| formula | symmetry | system | method | remark | result |
|---|---|---|---|---|---|
| NbMoCN | P-6m2 | - | HSE06 | - | calculated band gap 0.0 eV |
| CuAu-ordered copper aluminum selenide | - | free holes | HSE06 + spin-orbit coupling | - | Seebeck coefficient at 600 K (doping 1e+18 per cm³) 611 μV/K; Seebeck coefficient at 600 K (doping 1e+19 per cm³) 415 μV/K; Seebeck coefficient at 600 K (doping 1e+20 per cm³) 237 μV/K; Seebeck coefficient at 600 K (doping 1e+21 per cm³) 99 μV/K |
| ordered Mg₀.₃₇₅Cd₀.₆₂₅Te | Pm | neutral V(Mg) (site 1 of 3), 32-atom cell, from the pure elements | TM | doubtful: it includes the strain energy of another functional's geometry | formation energy 3.7 eV |
| Hf₂ZrN₄ | Cmcm | (130) facet, terminated by N over Zr, from the bulk band edges | r2SCAN | - | surface electron affinity 3.8 eV |
| Ag6Au2Te3S | R32 | - | r2SCAN+rVV10 | - | net magnetic moment 0.0 μB/atom |
| SrCa₄Mg | P4/mmm | - | HSE12s | - | density of states within about 0.2 eV of the Fermi level 0.903 states/eV per atom |
| glassy Hf₁₈.₉Al₁₃.₉Ti₂.₉O₆₄.₃ | - | - | r2SCAN+rVV10 | a learned potential made the glass | electronic dielectric constant 3.96; static dielectric constant 17.2 |
| Sc₃B₄ | Immm | - | r2SCAN | - | log moment slope with log volume 0.46; hydrostatic bulk modulus 137 GPa |